DFT results

According to PET-OMAD-S (machine-learned potential), W3Ta8Mo (Immm) (remark: without LO-TO splitting) has a highest-frequency Γ mode without LO–TO splitting of 215 cm⁻¹.
According to RPA@r²SCAN, orthorhombic VMoGe4 (#65) (1/1 SL) has an enthalpy of formation of -0.13 eV atom⁻¹.